First-principles data

| Formula | Symmetry | Case | Theory | Remark | Result |
|---|---|---|---|---|---|
| NiSc2Ti3N6 | C2/m | - | DFT-r2SCAN | - | volume 11 Å³/atom |
| lithium iron hydroxyphosphate | P1̄ | - | r2SCAN+U | - | distance to the next valence band of its spin 0.02 eV |
| BeSnSb₂ | I4̄2d | - | r2SCAN+rVV10 and r2SCAN | - | largest shear thickness coupling k2 0.0 %; largest clamped film e31f 0.02 C/m²; largest harvesting figure 0 GPa |
| Sr₃Ca₂Al₉ | R3̄m | - | DFT-r2SCAN | - | bulk modulus 49 GPa |
| CoNiPd₆ | P4/mmm | - | DFT-r2SCAN | - | density 11.1 g/cm³ |
| PdCu4Ge | C2/m | - | DFT-r2SCAN | - | electrons per atom (filled shells, Pd 4d) 9.4; band centre from the Fermi level (filled shells, Pd 4d) -3.50 eV; electrons per atom (filled shells, Cu 3d) 9.8; band centre from the Fermi level (filled shells, Cu 3d) -3.12 eV; electrons per atom (filled shells, Ge 4s) 1.5; band centre from the Fermi level (filled shells, Ge 4s) -9.29 eV |
| Ag₇Zr₆F₃₁ | R3̄ | - | DFT-HSE06 | - | calculated least direct gap 4.89 eV; calculated band gap with spin-orbit coupling 4.77 eV |
| Mg3Mn2Al18 | Fd-3m | - | DFT-r2SCAN | - | bulk modulus 82 GPa |
| ScCrV₂O₆ | P1 | - | r2SCAN+U and HSE06 | signs depend on the cell's orientation | piezoelectric stress coefficient (e21) 0.10 C/m²; piezoelectric stress coefficient (e22) 0.02 C/m²; piezoelectric stress coefficient (e23) 0.08 C/m²; piezoelectric stress coefficient (e24) 0.32 C/m²; piezoelectric stress coefficient (e25) 0.18 C/m²; piezoelectric stress coefficient (e26) 0.47 C/m² |
| thortveitite (scandium disilicate) | C2/m | electron transport | HSE06 + SOC | - | Seebeck coefficient at 300 K (doping 1e+18 per cm³) -573 μV/K; Seebeck coefficient at 300 K (doping 1e+19 per cm³) -376 μV/K; Seebeck coefficient at 300 K (doping 1e+20 per cm³) -189 μV/K; Seebeck coefficient at 300 K (doping 1e+21 per cm³) -58 μV/K |
| hexagonal Tc(0001) deposited on rhombohedral Bi₂GeTe₄(0001) | - | - | r2SCAN+rVV10 | - | shortest distance across 2.62 Å |
| Ti2MoGe6 | C222 | (001) surface, 20.1 Å film | DFT-r2SCAN | - | mean distance to the nearest neighbour 2.609 Å; distance between the film's outermost nuclei 18.09 Å; shortest distance between two atoms 2.569 Å |